DFT results

- Sr4Hf4O11 (Amm2): r²SCAN (remark: doubtful: two programs disagree under PBEsol) ΔEf -3.56 eV/atom
- ScPd2Zn3 (P6/mmm): GGA-PBEsol ΔEf -0.57 eV/atom
- Yb2Os2O7 (Imma): r²SCAN ΔEf -2.15 eV/atom
- InTi3N2 (P63/mmc): r²SCAN ΔEf -1.45 eV/atom
- 1T-tantalum(IV) selenide: RPA@r2SCAN ΔEf -0.87 eV/atom
- La8Co3Zn2 (P2/m): r²SCAN ΔEf -0.03 eV/atom
- In7P2AsSb4 (R3m): DFT-LDA (remark: doubtful: it includes the strain energy of another functional's geometry) ΔEf -0.09 eV/atom
- MgLi2GeS4 (I-42m): HSE ΔEf -1.14 eV/atom
- Cu2SnP (Pmmn): r²SCAN ΔEf 0.02 eV/atom
- Sn4Ga2S (C2/m): r²SCAN ΔEf 0.06 eV/atom
- BSCl (Pnma): r2SCAN+rVV10 ΔEf -0.75 eV/atom
- Ca2YPaN4 (P2/m): r²SCAN ΔEf -1.74 eV/atom